Computed values

When SnSb2Te3 (space group No. 156) is calculated with DFT-r2SCAN, the magnetic moment is 0.00 μB/formula unit.
When ScFeGa5 (space group No. 123) is calculated with DFT-r2SCAN, the magnetic moment is 0.00 μB/formula unit.
We ran DFT-r2SCAN on KBeN (space group Cmce) and found that its magnetic moment is 0.00 μB/formula unit.
When Se4O12 (space group No. 82) is calculated with r2SCAN+D4, the magnetic moment is 0.00 μB/formula unit.